Computed values

formula & space group & theory & remark & result \\
\hline
Sc$_2$AsSb & P4/mmm & SevenNet-l3i5 (machine-learned potential) & - & unit cell volume 92.56 Å³; number of formula units Z 1; volume per atom 23.14 Å³ \\
lanthanum yttrium cobalt silicide LaYCo$_2$Si$_4$ & Pm & r2SCAN & - & conventional cell volume (8 atoms) 136.2 Å³ \\
ordered Ru$_2$NiAl$_{0.5}$Ga$_{2.5}$ & I4mm & PET-OMat-S (machine-learned potential) & - & unit-cell volume 321.3 Å³; number of atoms in the cell 24 \\
CH$_3$OSCl & P2$_1$/c & r2SCAN+D4 & - & volume of the unit cell 375.2 Å³; number of formula units Z 4 \\
post-perovskite MgGeO$_3$ & - & rigid-ion Morse (force field) & - & unit cell volume 187.9 Å³; number of formula units Z 4 \\
Cs$_2$Pb$_2$BrCl$_5$ & I4/mmm & PBEsol & - & unit cell volume 721.7 Å³; number of formula units Z 2; volume per atom 36.09 Å³ \\
CsCl-type IrGa & Pm-3m & PBE & - & unit cell volume 28.56 Å³; number of formula units Z 1; volume per atom 14.28 Å³ \\
CdSnAsSb & R3m & rSCAN & - & unit cell volume (hexagonal axes) 380.8 Å³; number of atoms in the cell 12 \\
Y3ZnAlIn & I4/mmm & r2SCAN+SOC & - & unit cell volume 580.5 Å³; number of atoms in the cell 24; volume per atom 24.19 Å³ \\
rubidium europium tantalum oxide RbEuTa$_2$O$_7$ & P4/mmm & r2SCAN & - & unit cell volume 166.2 Å³; number of formula units Z 1 \\
rubidium manganese copper phosphide Rb$_3$Mn$_4$CuP$_4$ & Amm2 & r2SCAN & - & unit cell volume (24 atoms) 536.2 Å³ \\
barium bismuth tantalum oxide Ba$_2$BiTaO$_6$ & Amm2 & MACE-MPA-0+D3(BJ) (machine-learned potential) & - & conventional cell volume (20 atoms) 336.3 Å³; volume per atom 16.82 Å³ \\
Bi2ScAlO6 & P4/mmm & PW91 & - & unit cell volume 122.2 Å³; number of atoms in the cell 10 \\
yttrium gallium nitride YGaN$_2$ & P2/m & r2SCAN0 & - & unit-cell volume 143.6 Å³; number of formula units Z 3 \\
Zn4S3Se & Pmm2 & PBEsol & - & unit-cell volume 159.6 Å³; number of formula units Z 1 \\
CsCl-type RhIn & Pm-3m & PBE & - & unit cell volume 33.94 Å³; number of formula units Z 1 \\
MnGe$_2$SeTe$_2$ & P3m1 & r2SCAN+rVV10 & not the ground state & volume of the unit cell (6 atoms) 147.2 Å³ \\
In$_2$Ga$_2$TeS$_3$ & Fmm2 & MACE-MPA-0 (machine-learned potential) & - & unit cell volume 872.4 Å³; number of formula units Z 4 \\
Na$_2$AlBO$_4$ & I$\bar{4}$ & r2SCAN & - & unit cell volume 164.3 Å³; number of formula units Z 2; volume per atom 10.27 Å³ \\
Na3Ca2Th3F18 & Im-3m & r2SCAN+rVV10 & - & volume of the conventional unit cell (Z = 4) 1429 Å³; volume per atom 13.74 Å³ \\
indium tin bismuth antimonide In$_4$Sn$_4$Bi$_3$Sb & P$\bar{4}$3m & PBEsol & - & cell volume V (12 atoms) 387.0 Å³ \\
BaLa2Ga3 & P4/mmm & OFR2 & doubtful: the cell isn't fully relaxed & unit cell volume 167.1 Å³; number of formula units Z 1; volume per atom 27.85 Å³ \\
ZrTiO4 & C2/m & SevenNet-0 (machine-learned potential) & - & unit cell volume (24 atoms) 330.5 Å³ \\
scandium indium gallium nitride Sc$_2$InGaN$_4$ & R3m & PBEsol & - & unit cell volume (hexagonal axes) 265.4 Å³; number of formula units Z 3 \\
Ba2CoMoO6 & Fm-3m & r2SCAN & - & cell volume V (40 atoms) 523.1 Å³ \\
Rh-Pt compound RhPt$_3$ & P4/mmm & r2SCAN & - & unit cell volume (4 atoms) 59.81 Å³ \\
indium gallium aluminum nitride In$_2$GaAlN$_4$ & Pm & PBEsol & - & unit cell volume 105.2 Å³; number of formula units Z 1 \\
SnPb2Ge3 & I-4m2 & PET-MAD-S 1.6 (machine-learned potential) & - & unit cell volume 374.1 Å³; number of atoms in the cell 12 \\
VAu2 & Cmcm & MACE-MPA-0 (machine-learned potential) & - & conventional cell volume (Z = 4) 200.9 Å³; volume per atom 16.74 Å³ \\
La$_3$Ni$_2$Si$_2$B$_{12}$ & I4/mmm & r2SCAN & - & cell volume V 446.9 Å³; number of formula units Z 2 \\
scandium gallium nitride ScGa$_3$N$_4$ & P3m1 & r2SCAN & - & unit cell volume 912.0 Å³; number of formula units Z 10 \\
Nb-Rh compound NbRh$_8$ & I4/mmm & PBEsol & - & cell volume 249.5 Å³; number of formula units Z 2 \\